First-principles data

| Compound | Symmetry | Method | Remark | Result |
|---|---|---|---|---|
| Y3AlO6 | Cm | PBEsol | - | conventional cell volume 282.9 Å³; number of atoms in the cell 20; volume per atom 14.14 Å³ |
| tetragonal Sc-Pd-Ga compound Sc2Pd9Ga | #123 | HISS | - | conventional cell volume (12 atoms) 184.9 Å³; volume per atom 15.41 Å³ |
| AlB2-type HfB2 | P6/mmm | PBEsol | - | conventional cell volume 29.19 Å³; number of atoms in the cell 3; volume per atom 9.731 Å³ |
| trigonal HfCrSb2 (hafnium chromium antimonide) | #164 | PW91 | not the ground state | conventional cell volume 92.35 Å³; number of atoms in the cell 4 |
| TaMo2WN2 | P4mm | PBEsol | - | conventional cell volume 71.63 Å³; number of atoms in the cell 6 |
| trigonal ScGaAlN3 (scandium gallium aluminum nitride) | #156 | MACE-MPA-0+D3(BJ) (machine-learned potential) | - | conventional cell volume 71.97 Å³; number of atoms in the cell 6 |
| tetragonal Ba4Zr3O10 (barium zirconium oxide) | #139 | MACE-MPA-0 (machine-learned potential) | - | conventional cell volume (34 atoms) 555.1 Å³; volume per atom 16.33 Å³ |
| orthorhombic Zr3C2 (zirconium carbide) | #70 | r²SCAN | - | conventional cell volume 1259 Å³; number of atoms in the cell 80; volume per atom 15.74 Å³ |
| W2IrNi | Pmm2 | r2SCAN+SOC | - | conventional cell volume (Z = 1) 56.36 Å³ |
| monoclinic ZnSiPSb | #9 | HSE06 | - | conventional cell volume 366.1 Å³; number of atoms in the cell 16; volume per atom 22.88 Å³ |
| cubic Ca3LaAs3 (calcium lanthanum arsenide) | #198 | r2SCAN+rVV10 | - | conventional cell volume 730.2 Å³; number of formula units Z 4; volume per atom 26.08 Å³ |
| rhombohedral Ba2AuN (barium gold nitride) | #166 | WC | - | conventional cell volume (hexagonal axes) 326.2 Å³; number of formula units Z 3 |